Within DFT-PBEsol, the tantalum chromium carbide Ta4Cr3C7 (R3) (spins 120° order) (remark: doubtful) is found to have an E − E(FM start) of -11.80 meV per Cr atom.